compound	symmetry	theory	result
YHfN2	R-3m	DFT (r2SCAN)	conventional cell volume (hexagonal axes) 154.6 Å³; number of formula units Z 3
C4 Ge1 Si3	P3m1	DFT-PBEsol	conventional cell volume 85.72 Å³; number of formula units Z 1; volume per atom 10.71 Å³
YSeH	P-6m2	hybrid DFT (HSE06)	conventional cell volume (Z = 1) 49.34 Å³
zircon-type HfSiO4	-	PET-MAD-S 1.6 (machine-learned potential)	conventional cell volume (Z = 4) 258.8 Å³
As4 Ge1 Se8	F-43m	r²SCAN+rVV10	conventional cell volume (Z = 4) 1322 Å³
InAl2PAs2	I-4m2	PET-OMat-S+D3(BJ) (machine-learned potential)	conventional cell volume 282.7 Å³; number of formula units Z 2; volume per atom 23.56 Å³
Cr1 Fe1 V2	C2	DFT-PBEsol	conventional cell volume 92.81 Å³; number of formula units Z 2
fluorite-type BaCl2	-	r²SCAN0	conventional cell volume 393.2 Å³; number of formula units Z 4
B7 P1 Ru8	Amm2	DFT (r2SCAN)	conventional cell volume 336.6 Å³; number of formula units Z 2
SnI2	C2/m	r²SCAN+rVV10	conventional cell volume 690.4 Å³; number of atoms in the cell 18
Co3 Nb4	P6/mmm	r²SCAN+rVV10	conventional cell volume (Z = 1) 100.1 Å³
Lu2ZrO5	P-1	HSEsol	conventional cell volume (Z = 4) 410.6 Å³
AgCu2SbO4	C2/c	r²SCAN+rVV10	conventional cell volume (Z = 4) 444.2 Å³
In2 N4 Sn1 Zn1	I-4	mBEEF	conventional cell volume 235.0 Å³; number of formula units Z 2
B2 Co2 Pr1	I4/mmm	DFT-PBEsol	conventional cell volume 119.0 Å³; number of formula units Z 2; volume per atom 11.90 Å³
Sr2HfZrO6	P4/mmm	DFT (r2SCAN)	conventional cell volume 141.2 Å³; number of atoms in the cell 10; volume per atom 14.12 Å³